Simulation summary

orthorhombic Mn2SiO3(OH)2·H2O (Pca2_1, no. 29) | r2SCAN+U+rVV10 | E_form: -1.9 eV atom⁻¹
monoclinic Tl2AgTaS4 (P2_1/c, no. 14) | r2SCAN+rVV10 | C46: -0.7 GPa
amorphous Si69Ca31 oxynitride with 50% N | r2SCAN+rVV10 (remark: a learned potential made the glass) | k_min(300 K) in the Cahill-Pohl model: 1.3 W/(m K) | Cahill-Pohl minimum thermal conductivity at high temperature: 1.6 W/(m K) | longitudinal sound velocity v_l: 7.41 km/s | S-wave velocity: 4.20 km/s
Na3CuF7 (Cm) | r²SCAN | Cu 3d PDOS per atom integrated over occupied states: 8.7 | centroid of the occupied Cu 3d PDOS (E_VBM = 0): -3.08 eV | F 2p PDOS per atom integrated over occupied states: 5.6 | centroid of the occupied F 2p PDOS (E_VBM = 0): -1.84 eV
amorphous SiAlOx (Si:Al = 95:5) | r2SCAN+rVV10 (remark: a learned potential made the glass; the cells have voids) | k_min(300 K) in the Cahill-Pohl model: 1.1 W/(m K) | Cahill-Pohl minimum thermal conductivity at high temperature: 1.2 W/(m K) | longitudinal sound velocity v_l: 5.97 km/s | S-wave velocity: 3.64 km/s
monoclinic ZrSiN2O (Cc, no. 9) | HSE06+BSE | exciton binding energy (lowest direct state): 0.869 eV | energy of the first bright exciton: 3.917 eV | real part of the complex refractive index at 589 nm with excitonic effects: 2.159
hexagonal ScHf3 (P6_3/mmc, no. 194) | r2SCAN with the coupling to phonons | electronic heat capacity coefficient γ_el (r2SCAN functional): 8.29 mJ/(mol K²)
(AsxSb1−x)2Te3 (x = 0.6335) (R-3m, no. 166), disordered solid solution | r2SCAN+rVV10 | average As–Te nearest-neighbor distance: 2.95 angstrom | average Sb–Te nearest-neighbor distance: 3.06 angstrom
HfNbPtS6 (P3m1), -3% biaxial strain in the (0001) plane | PBEsol+DMFT | largest paramagnetic-state d-shell local moment at long times: 0.174 μB | max. d-shell μ_inst: 1.677 μB | mass enhancement m*/m: 1.125
monoclinic lanthanum(III) phosphate (P2_1/c, no. 14) | r²SCAN | single-axis rms displacement u_rms (La, 298 K): 0.071 angstrom | single-axis rms displacement u_rms (P, 298 K): 0.067 angstrom | single-axis rms displacement u_rms (O, 298 K): 0.093 angstrom
hexagonal Zr3C2Sb (P6_3/mmc, no. 194) | r²SCAN | average Zr Bader charge: 1.77 e | average C Bader charge: -2.13 e | average Sb Bader charge: -1.05 e
amorphous Hf50La39Si11 oxynitride with 26% N | r2SCAN+rVV10 (remark: a learned potential made the glass) | isochoric specific heat capacity from harmonic phonons at 500 K: 0.339 J g⁻¹ K⁻¹ | isochoric specific heat capacity from harmonic phonons at 600 K: 0.350 J g⁻¹ K⁻¹
ScMn2Sn2 (I4/mmm) | r²SCAN | Bader volume averaged over Sc sites: 14.2 Å^3 | Bader volume averaged over Mn sites: 15.9 Å^3 | Bader volume averaged over Sn sites: 30.3 Å^3
aluminium nitride, zinc–vacancy complex (Zn_Al–Vac_Al) | r²SCAN (remark: Zn_Al–v_Al can rearrange into a lower defect) | (-/2-) charge transition level above the VBM: 1.82 eV | (2-/3-) charge transition level above the VBM: 2.46 eV
rhombohedral BaMo6Te8 (R-3, no. 148) | r2SCAN+rVV10 | Ba 5p PDOS per atom integrated over occupied states: 6.0 | occupied Ba 5p band center relative to the Fermi level: -14.00 eV | Mo 4d PDOS per atom integrated over occupied states: 5.3 | occupied Mo 4d band center relative to the Fermi level: -2.48 eV | Te 5s PDOS per atom integrated over occupied states: 1.8 | occupied Te 5s band center relative to the Fermi level: -11.52 eV
rhombohedral LaSc2 (R-3m, no. 166) | r²SCAN | nearest-neighbour Sc–Sc distance: 3.20 angstrom | nearest-neighbour La–La distance: 3.45 angstrom
tetragonal Ni5SnS2 (I4/mmm, no. 139), Mössbauer signal from 119Sn nuclei | r2SCAN+rVV10 | chemical isomer shift of tin relative to SnO2 or CaSnO3: 1.37 mm/s | Sn quadrupole splitting: -0.07 mm/s | principal EFG component V_zz at the Sn site: 0.87 ×10²¹ V/m² | electric field gradient asymmetry η at the tin nucleus: 0.00
orthorhombic Fe8Si2B3 (Pmmn, no. 59) | r²SCAN | Fe 3d PDOS per atom integrated over occupied states: 6.8 | occupied Fe 3d band center relative to the Fermi level: -2.98 eV | Si 3p PDOS per atom integrated over occupied states: 3.1 | occupied Si 3p band center relative to the Fermi level: -4.79 eV | B 2p PDOS per atom integrated over occupied states: 2.8 | occupied B 2p band center relative to the Fermi level: -5.33 eV
ThNBr (P4/nmm), Br vacancy, in the growth that favours it most | r2SCAN+rVV10 with HSE06 band edges (remark: further charges may be stable) | E_form at the VBM (q = +1): -1.94 eV | E_form at the VBM (q = 0): 0.82 eV | E_form at the VBM (q = -1): 4.30 eV
CsCuPSe3 (P21/c) | r2SCAN+rVV10 shifted to the HSE06 gap | calculated excess of the optical onset over the energy gap: 0.39 eV | photon energy at which the direct absorption coefficient reaches 10 μm⁻¹: 3.28 eV | α_dir(589 nm): 0.00 per μm | photovoltaic efficiency limit of a 0.5 μm film from direct optical transitions: 8.1 %
NiCo2O4 (Imma) | r2SCAN+U | logarithmic volume derivative of the magnetic moment: 0.85 | K: 205 GPa
monoclinic Ag2(HF)2(HF2)F2 (C2/c, no. 15) | r²SCAN | E_form: -1.4 eV atom⁻¹
SrRuIrO6 (P312), at 300 K | r²SCAN | phonon thermal conductivity in the a direction inside one 100 nm grain: 5.1 W/(m K) | lattice thermal conductivity along the b axis within a single 100 nm grain: 5.1 W/(m K) | single-grain lattice thermal conductivity κ_l (c axis, 100 nm grain): 2.3 W/(m K)
monoclinic MgTiTa2O8 (C2, no. 5), niobium on the titanium site (Nb_Ti), 1-in-4 replacement | r2SCAN+D3(BJ) (remark: doubtful: it includes the strain energy of another functional's geometry) | substitution energy: 2.2 eV
tetragonal SrAgTe2Se4 (I-42m, no. 121) | r2SCAN+rVV10 | real part ε_1 of the complex permittivity for 633 nm light: -6.9 | ε_2 at 633 nm: 11
hexagonal YPtP (P6_3/mmc, no. 194) | r²SCAN | real part ε_1 of the complex permittivity for 633 nm light: 3.7 | ε_2 at 633 nm: 12
monoclinic Ta5B3 (P2/m, no. 10) | r²SCAN | E_form: -0.6 eV atom⁻¹
LuBiO3 (Pnma), Sn on Bi's site | r2SCAN with HSE06 band edges | ZPL of the conduction-band-to-defect transition (initial charge state 0): 2.24 eV | lattice reorganization energy λ (e⁻ capture, initial q = 0): 1.05 eV | average phonon energy for electron capture in charge state 0: 52 meV | configuration-coordinate crossing-point barrier for electron capture by the 0 charge state: 0.33 eV | photoluminescence peak energy for radiative recombination of a conduction-band electron with the defect in charge state 0: 1.19 eV | full width at half maximum of the emission band at room temperature for electron capture at charge 0: 0.63 eV
orthorhombic Li2GeSeS2 (Cmc2_1, no. 36) | r²SCAN | centroid of the occupied S 3p PDOS (E_VBM = 0): -1.46 eV
orthorhombic CaZnIn (Pnma, no. 62) | r²SCAN | E_form: -0.5 eV atom⁻¹
β-anhydrous magnesium sulfate(021) surface | r2SCAN+rVV10 | surface ionisation energy: 8.0 eV
monoclinic K2MnP2O7 (P2_1/c, no. 14) | r2SCAN+U | electron density-of-states effective mass: 0.51 m_0 | N_c at room temperature: 9.3e+18 cm⁻³ | gap to the next-higher conduction band in the same spin channel: 0.66 eV | hole effective mass m_p*: 24 m_0 | hole density-of-states effective mass: 16 m_0 | effective density of states at the valence band edge at room temperature: 1.6e+21 cm⁻³